| crystal | space group | functional | result |
|---|---|---|---|
| HfZr$_3$O$_8$ | Pmm2, no. 25 | DFT-PBEsol | unit cell volume 132.2 Å³; number of atoms in the cell 12 |
| PbBrF | R$\bar{3}$m, no. 166 | r2SCAN+rVV10 | unit cell volume (hexagonal axes, Z = 6) 464.6 Å³ |
| ZnSCl | P2$_1$/m, no. 11 | PET-OMat-S+D3(BJ) (machine-learned potential) | unit cell volume 112.6 Å³; number of formula units Z 2 |
| InPt$_2$Zn | Pmm2, no. 25 | BEEF-vdW | unit cell volume 67.51 Å³; number of formula units Z 1 |
| Na₂CoS₂ | Ibam, orthorhombic | DFT-r2SCAN | unit cell volume 404.4 Å³; number of atoms in the cell 20 |
| zinc-blende AlP | - | PET-OMat-S (machine-learned potential) | unit cell volume 167.1 Å³; number of formula units Z 4 |
| TiZr$_2$Si$_6$ | C222, no. 21 | DFT-r2SCAN | unit cell volume 284.4 Å³; number of formula units Z 2 |
| Ga$_3$Se$_2$S | P3m1, no. 156 | rev-vdW-DF2 | unit cell volume (Z = 2) 285.7 Å³ |
| InTa$_{36}$Si$_{17}$C$_{18}$ | Cm, no. 8 | DFT-r2SCAN | unit cell volume (Z = 2) 1997 Å³; volume per atom 13.87 Å³ |
| ThPt | Cmcm | DFT-r2SCAN | unit cell volume (Z = 4) 197.4 Å³ |
| CaV$_2$O$_{10}$P$_2$ | Fdd2, no. 43 | r2SCAN+U | unit cell volume 1331 Å³; number of formula units Z 8 |
| AlGaIn₄AsP₅ | Cm | DFT-PBE | unit cell volume 598.4 Å³; number of atoms in the cell 24 |